DFT results

vdW-DF3-opt2 run on Rh2Pt5 in C2/m, (100) surface, 8.6 Å film (remark: doubtful: it includes the strain energy of another functional's geometry) finished: surface energy per unit area = 2.55 J/m²
r2SCAN run on Mn3Co4Ge in R-3m, (01-18) surface finished: surface energy per unit area = 2.24 J/m²
r2SCAN+rVV10 run on Al1 O3 Si1(10-10) surface in P-31m, no. 162 finished: surface energy per unit area = 1.73 J/m²
r2SCAN run on La-Rh-In compound LaRhIn2 in Cmcm, no. 63, (010) slab finished: surface energy per unit area = 0.94 J/m²
r2SCAN+rVV10 run on CuIn31Sn16Se16 (copper indium tin selenide) in P2, no. 3, (011) slab finished: surface energy per unit area = 0.53 J/m²
PBEsol run on Zr3C2 in R-3m, (11-20) surface, 9.9 Å film finished: surface energy per unit area = 2.76 J/m²
r2SCAN run on molybdenum diphosphide(100) surface in Cmc21, no. 36, 6.2 Å film finished: surface energy per unit area = 2.40 J/m²
r2SCAN run on Zr3Au2In in P4/mmm, (101) surface, 12.0 Å film finished: surface energy per unit area = 1.67 J/m²
r2SCAN run on Ca2PtO4 (calcium platinum oxide) in Pbam, no. 55, (110) slab, outermost layer Ca, subsurface O finished: surface energy per unit area = 1.59 J/m²
r2SCAN+rVV10 run on Er2 S2 Te1(011) surface in Immm, no. 71 finished: surface energy per unit area = 0.55 J/m²
r2SCAN+U run on Na2LiMnF5 in Ima2, (100) surface (remark: perhaps lowered by a distortion) finished: surface energy per unit area = 0.46 J/m²
r2SCAN run on Y-Au-In compound Y4Au5In in P4/mmm, no. 123, (110) slab, 7.5 Å film finished: surface energy per unit area = 0.95 J/m²